With r2SCAN, we obtain for Cu2Ni6V (space group P-62m, No. 189) an imaginary dielectric function ε_2 (interband only) at 0.5 eV of 84, an imaginary dielectric function ε_2 (interband only) at 0.75 eV of 82, an imaginary dielectric function ε_2 (interband only) at 1 eV of 57, an imaginary dielectric function ε_2 (interband only) at 1.25 eV of 50, an imaginary dielectric function ε_2 (interband only) at 1.5 eV of 39 and an imaginary dielectric function ε_2 (interband only) at 2 eV of 29.
Calculations on Bi2GaLa7N2 (space group I4/mmm, No. 139) with r2SCAN+rVV10 yield an imaginary dielectric function ε_2 (interband only) at 0.5 eV of 39, an imaginary dielectric function ε_2 (interband only) at 0.75 eV of 25, an imaginary dielectric function ε_2 (interband only) at 1 eV of 21, an imaginary dielectric function ε_2 (interband only) at 1.25 eV of 18, an imaginary dielectric function ε_2 (interband only) at 1.5 eV of 15 and an imaginary dielectric function ε_2 (interband only) at 2 eV of 9.2.
Calculations on Ga2InRh (space group Cmcm, No. 63) with r2SCAN yield an imaginary dielectric function ε_2 (interband only) at 3 eV of 21 and an imaginary dielectric function ε_2 (interband only) at 5 eV of 9.6.
Calculations on Pt9In2Sn (space group P4/mmm) with r2SCAN yield an imaginary dielectric function ε_2 (interband only) at 0.5 eV of 20, an imaginary dielectric function ε_2 (interband only) at 0.75 eV of 28, an imaginary dielectric function ε_2 (interband only) at 1 eV of 33, an imaginary dielectric function ε_2 (interband only) at 1.25 eV of 30, an imaginary dielectric function ε_2 (interband only) at 1.5 eV of 36 and an imaginary dielectric function ε_2 (interband only) at 2 eV of 42.
With r2SCAN, we obtain for In2Cu5Ca (space group Immm, No. 71) an imaginary dielectric function ε_2 (interband only) at 0.5 eV of 91, an imaginary dielectric function ε_2 (interband only) at 0.75 eV of 68, an imaginary dielectric function ε_2 (interband only) at 1 eV of 50, an imaginary dielectric function ε_2 (interband only) at 1.25 eV of 26, an imaginary dielectric function ε_2 (interband only) at 1.5 eV of 16 and an imaginary dielectric function ε_2 (interband only) at 2 eV of 9.6.
Calculations on NiCaGeSi (space group Cmcm, No. 63) with r2SCAN yield an imaginary dielectric function ε_2 (interband only) at 0.5 eV of 34, an imaginary dielectric function ε_2 (interband only) at 0.75 eV of 25, an imaginary dielectric function ε_2 (interband only) at 1 eV of 22, an imaginary dielectric function ε_2 (interband only) at 1.25 eV of 15, an imaginary dielectric function ε_2 (interband only) at 1.5 eV of 12 and an imaginary dielectric function ε_2 (interband only) at 2 eV of 10.
Calculations on AlGaZn2Sr (space group Imm2, No. 44) with r2SCAN yield an imaginary dielectric function ε_2 (interband only) at 3 eV of 15 and an imaginary dielectric function ε_2 (interband only) at 5 eV of 4.7.
Calculations on LiCo2Ge (space group Fm-3m) with r2SCAN yield an imaginary dielectric function ε_2 (interband only) at 0.5 eV of 51, an imaginary dielectric function ε_2 (interband only) at 0.75 eV of 30, an imaginary dielectric function ε_2 (interband only) at 1 eV of 26, an imaginary dielectric function ε_2 (interband only) at 1.25 eV of 26, an imaginary dielectric function ε_2 (interband only) at 1.5 eV of 24 and an imaginary dielectric function ε_2 (interband only) at 2 eV of 19.
With r2SCAN, we obtain for Sn2AuLa5 (space group Pbam, No. 55) an imaginary dielectric function ε_2 (interband only) at 0.5 eV of 62, an imaginary dielectric function ε_2 (interband only) at 0.75 eV of 47, an imaginary dielectric function ε_2 (interband only) at 1 eV of 30, an imaginary dielectric function ε_2 (interband only) at 1.25 eV of 28, an imaginary dielectric function ε_2 (interband only) at 1.5 eV of 23 and an imaginary dielectric function ε_2 (interband only) at 2 eV of 16.
With r2SCAN, we obtain for Ga3Ag3Mg2 (space group Pmmm, No. 47) an imaginary dielectric function ε_2 (interband only) at 0.5 eV of 131, an imaginary dielectric function ε_2 (interband only) at 0.75 eV of 69, an imaginary dielectric function ε_2 (interband only) at 1 eV of 42, an imaginary dielectric function ε_2 (interband only) at 1.25 eV of 24, an imaginary dielectric function ε_2 (interband only) at 1.5 eV of 18 and an imaginary dielectric function ε_2 (interband only) at 2 eV of 17.
With r2SCAN, we obtain for RhZr5Sb3 (space group P63/mcm, No. 193) an imaginary dielectric function ε_2 (interband only) at 3 eV of 16 and an imaginary dielectric function ε_2 (interband only) at 5 eV of 12.
Calculations on RhLa2P (space group Amm2, No. 38) with r2SCAN yield an imaginary dielectric function ε_2 (interband only) at 3 eV of 14 and an imaginary dielectric function ε_2 (interband only) at 5 eV of 9.0.